According to r²SCAN, harmonic, at constant volume, B2 YRh [Pm-3m, #221] has a lattice specific heat at 298 K in the harmonic approximation (r2SCAN) of 48.2 J/(mol K).
At the r²SCAN, harmonic, at constant volume level, Sr₂Ge₃O₈ [C2/m, #12] shows a lattice specific heat at 298 K in the harmonic approximation (r2SCAN) of 242 J/(mol K).
At the r²SCAN+rVV10, harmonic, at constant volume level, BaPd₂In₂ [P2₁/m, #11] shows a lattice specific heat at 298 K in the harmonic approximation (r2SCAN) of 122.0 J/(mol K).
At the r²SCAN, harmonic, at constant volume level, Ti₄CO₅ [C2, #5] shows a lattice specific heat at 298 K in the harmonic approximation (r2SCAN) of 188 J/(mol K).
At the r²SCAN, harmonic, at constant volume level, Nb5O7 [P4/mmm] shows a lattice specific heat at 298 K in the harmonic approximation (r2SCAN) of 234 J/(mol K).
According to r²SCAN, harmonic, at constant volume, UCoC₂ [P4/nmm, #129] has a lattice specific heat at 298 K in the harmonic approximation (r2SCAN) of 77.2 J/(mol K).
At the r²SCAN, harmonic, at constant volume level, Zr31InGa16 [Fmm2] shows a lattice specific heat at 298 K in the harmonic approximation (r2SCAN) of 1142 J/(mol K).
According to r²SCAN, harmonic, at constant volume, NiRh₂Zn₃ [P-3m1, #164] has a lattice specific heat at 298 K in the harmonic approximation (r2SCAN) of 140.4 J/(mol K).